According to r2SCAN, harmonic, at constant volume, monoclinic B4 Fe1 Mn1 Ni2 in Pm has a harmonic heat capacity at 298 K by r2SCAN of 144.8 J/(mol K). At the r2SCAN+rVV10, harmonic, at constant volume level, Bi6Hf9Te16 in P-1 (element: Bi) shows a harmonic heat capacity at 298 K by r2SCAN of 753 J/(mol K). According to r2SCAN, harmonic, at constant volume, cubic Bi2 Ga3 La3 O12 in Ia-3d has a harmonic heat capacity at 298 K by r2SCAN of 412 J/(mol K). According to r2SCAN+rVV10, harmonic, at constant volume, monoclinic Ge1 Sc5 Te5 in C2/m has a harmonic heat capacity at 298 K by r2SCAN of 262 J/(mol K). According to r2SCAN, harmonic, at constant volume, cubic pyrochlore yttrium digermanate (Y2Ge2O7) has a harmonic heat capacity at 298 K by r2SCAN of 202 J/(mol K). According to r2SCAN, harmonic, at constant volume, tetragonal Ag2 Hg1 Se4 Si1 in I-42m has a harmonic heat capacity at 298 K by r2SCAN of 188.8 J/(mol K). According to r2SCAN, harmonic, at constant volume, double perovskite Cs2KInF6 has a harmonic heat capacity at 298 K by r2SCAN of 228 J/(mol K). At the r2SCAN, harmonic, at constant volume level, rhombohedral Co1 Mn1 N2 in R3m shows a harmonic heat capacity at 298 K by r2SCAN of 75.6 J/(mol K). At the r2SCAN, harmonic, at constant volume level, monoclinic lutetium oxysulphate (Lu2O2(SO4)) in C2/c shows a harmonic heat capacity at 298 K by r2SCAN of 155.7 J/(mol K). According to r2SCAN, harmonic, at constant volume, tetragonal Bi2 Hf2 Na1 Ta4 in I4/mmm has a harmonic heat capacity at 298 K by r2SCAN of 219.6 J/(mol K). At the r2SCAN, harmonic, at constant volume level, orthorhombic La1 N5 Nb1 Ti3 in Pmmn shows a harmonic heat capacity at 298 K by r2SCAN of 194 J/(mol K). According to r2SCAN+rVV10, harmonic, at constant volume, marcasite-type osmium diantimonide (OsSb2) (element: Sb) has a harmonic heat capacity at 298 K by r2SCAN of 71.1 J/(mol K). At the r2SCAN, harmonic, at constant volume level, MgZnSe2 in P-4m2 shows a harmonic heat capacity at 298 K by r2SCAN of 93.2 J/(mol K). At the r2SCAN, harmonic, at constant volume level, CsCl-type ScRu shows a harmonic heat capacity at 298 K by r2SCAN of 46.8 J/(mol K). At the r2SCAN, harmonic, at constant volume level, cubic diindium trioxide (In2O3) shows a harmonic heat capacity at 298 K by r2SCAN of 99.0 J/(mol K). Measurements on In2O3 (Ia-3) find a heat capacity of 92 J/(mol K) (298.15 K). According to r2SCAN, harmonic, at constant volume, Hf5Si3 in P63/mcm has a harmonic heat capacity at 298 K by r2SCAN of 182.4 J/(mol K). According to r2SCAN+rVV10, harmonic, at constant volume, rhombohedral Cs1 N5 Zr4 in R-3m has a harmonic heat capacity at 298 K by r2SCAN of 199 J/(mol K). According to r2SCAN, harmonic, at constant volume, CaCuGa4 in Cmcm (element: Ga) has a harmonic heat capacity at 298 K by r2SCAN of 143.4 J/(mol K). At the r2SCAN+rVV10, harmonic, at constant volume level, cubic stannous sulfide (SnS) in P2_13 shows a harmonic heat capacity at 298 K by r2SCAN of 47.2 J/(mol K). In experiments on SnS (Pnma), the heat capacity is 49.25 J/(mol K) (298 K). At the r2SCAN, harmonic, at constant volume level, Cu2MgSiS4 in Pmn21 shows a harmonic heat capacity at 298 K by r2SCAN of 173.6 J/(mol K). At the r2SCAN, harmonic, at constant volume level, rock-salt ScN in Fm-3m shows a harmonic heat capacity at 298 K by r2SCAN of 37.4 J/(mol K). As measured, ScN (Fm-3m) has a heat capacity of 37 J/(mol K). According to r2SCAN, harmonic, at constant volume, BeAl2SiN4 in I-4 has a harmonic heat capacity at 298 K by r2SCAN of 110.4 J/(mol K). At the r2SCAN, harmonic, at constant volume level, hexagonal Al9 B1 Ca1 O18 Ti1 in P6_3/m (element: Ca) shows a harmonic heat capacity at 298 K by r2SCAN of 477 J/(mol K). According to r2SCAN, harmonic, at constant volume, tetragonal B14 Li2 Sr1 in P4/mbm has a harmonic heat capacity at 298 K by r2SCAN of 231 J/(mol K). At the r2SCAN, harmonic, at constant volume level, hR24-WB3 in R-3m shows a harmonic heat capacity at 298 K by r2SCAN of 57.6 J/(mol K). At the r2SCAN, harmonic, at constant volume level, orthorhombic Ba3 Pt1 Zn2 in Pnma shows a harmonic heat capacity at 298 K by r2SCAN of 147.6 J/(mol K). At the r2SCAN, harmonic, at constant volume level, monoclinic Al1 Cu1 Nb2 Zn2 in C2/m shows a harmonic heat capacity at 298 K by r2SCAN of 137.4 J/(mol K). According to r2SCAN, harmonic, at constant volume, tetragonal Ag1 As1 In2 Te2 in I-4m2 has a harmonic heat capacity at 298 K by r2SCAN of 145.2 J/(mol K). According to r2SCAN, harmonic, at constant volume, orthorhombic Cs1 Cu1 Se3 Zr1 in Cmcm has a harmonic heat capacity at 298 K by r2SCAN of 144.6 J/(mol K). At the r2SCAN+rVV10, harmonic, at constant volume level, tetragonal Ba1 Sb2 Sn1 in I4/mcm shows a harmonic heat capacity at 298 K by r2SCAN of 97.6 J/(mol K). At the r2SCAN, harmonic, at constant volume level, monoclinic dilithium metasilicate (Li2SiO3) in C2/m shows a harmonic heat capacity at 298 K by r2SCAN of 95.4 J/(mol K). Experiment gives Li2SiO3 (Cmc21) a heat capacity of 99.1 J/(mol K) (298 K). According to r2SCAN, harmonic, at constant volume, Cu2ZnSiTe2S2 in Fmm2 has a harmonic heat capacity at 298 K by r2SCAN of 184.0 J/(mol K).